{"compound": "trigonal WTiMoS6", "space_group": "No. 156", "method": "HSE06+D3(BJ)", "unit-cell volume [Å³]": 152.8, "number of formula units Z": 1, "volume per atom [Å³]": 16.98}
{"compound": "orthorhombic Zn3SeS2", "space_group": "No. 44", "method": "BLYP", "unit-cell volume (12 atoms) [Å³]": 273.6}
{"compound": "Ni6InSn5", "space_group": "R32", "method": "BEEF-vdW", "unit-cell volume (hexagonal axes, Z = 3) [Å³]": 647.1}
{"compound": "orthorhombic Sc5Sb4Te", "space_group": "No. 71", "method": "DFT (r2SCAN)", "unit-cell volume (Z = 2) [Å³]": 508.8}